Simulation summary

In2Ga3P2Bi3 in R3m by DFT-r2SCAN => formation energy -0.09 eV/atom